HSE gives interstitial Cu in amorphous TeO2 (mean over sites) (remark: this method failed its lab check; a learned potential made the glass) a U_eff = E(q+1) + E(q−1) − 2E(q) at q = +1 of 1.25 eV and a U_eff = E(q+1) + E(q−1) − 2E(q) at q = 0 of -0.91 eV. HSE predicts that carbon in an interstitial position in O71.43Ta28.57 glass (site-to-site average) (remark: this method failed its lab check; a learned potential made the glass; only 3 of 6 sites gave a value) has a U_eff = E(q+1) + E(q−1) − 2E(q) at q = +3 of -2.45 eV and a U_eff = E(q+1) + E(q−1) − 2E(q) at q = +2 of 2.08 eV. HSE predicts that P on Hf's site in amorphous HfSiO4 (mean over sites) (remark: this method failed its lab check; a learned potential made the glass) has a U_eff = E(q+1) + E(q−1) − 2E(q) at q = 0 of -2.13 eV. HSE predicts that platinum in an interstitial position in O66.67Hf33.33 glass (site-to-site average) (remark: this method failed its lab check; a learned potential made the glass) has a U_eff = E(q+1) + E(q−1) − 2E(q) at q = +3 of -0.07 eV, a U_eff = E(q+1) + E(q−1) − 2E(q) at q = +2 of 1.75 eV, a U_eff = E(q+1) + E(q−1) − 2E(q) at q = +1 of -0.63 eV and a U_eff = E(q+1) + E(q−1) − 2E(q) at q = 0 of 2.35 eV. HSE gives chromium replacing silicon in N57.14Si42.86 glass (site-to-site average) (remark: this method failed its lab check in oxides; a learned potential made the glass; only 2 of 6 sites gave a value) a U_eff = E(q+1) + E(q−1) − 2E(q) at q = 0 of 1.57 eV. HSE predicts that carbon in an interstitial position in O66.67Ti33.33 glass (site-to-site average) (remark: this method failed its lab check; a learned potential made the glass; only 1 of 6 sites gave a value) has a U_eff = E(q+1) + E(q−1) − 2E(q) at q = +3 of -1.66 eV. HSE gives osmium replacing hafnium in O45.45Hf18.18Si18.18N18.18 glass (site-to-site average) (remark: this method failed its lab check in oxides; a learned potential made the glass) a U_eff = E(q+1) + E(q−1) − 2E(q) at q = +1 of 0.75 eV, a U_eff = E(q+1) + E(q−1) − 2E(q) at q = 0 of 0.62 eV and a U_eff = E(q+1) + E(q−1) − 2E(q) at q = -1 of 0.56 eV. HSE predicts that platinum replacing aluminum in O60Al40 glass (site-to-site average) (remark: this method failed its lab check; a learned potential made the glass) has a U_eff = E(q+1) + E(q−1) − 2E(q) at q = 0 of 0.79 eV, a U_eff = E(q+1) + E(q−1) − 2E(q) at q = -1 of 1.89 eV and a U_eff = E(q+1) + E(q−1) − 2E(q) at q = -2 of -0.24 eV. HSE predicts that Ni on Al's site in amorphous AlN (mean over sites) (remark: this method failed its lab check in oxides; a learned potential made the glass) has a U_eff = E(q+1) + E(q−1) − 2E(q) at q = -1 of 2.30 eV. HSE predicts that phosphorus substituting for oxygen (P_O) in a-In0.1429Ga0.1429Zn0.1429O0.5714 (mean across sites) (remark: this method failed its lab check; a learned potential made the glass) has a U_eff = E(q+1) + E(q−1) − 2E(q) at q = 0 of -1.37 eV. HSE gives Ta on Ga's site in amorphous Ga2O3 (mean over sites) (remark: this method failed its lab check; a learned potential made the glass; only 1 of 6 sites gave a value) a U_eff = E(q+1) + E(q−1) − 2E(q) at q = 0 of 1.31 eV.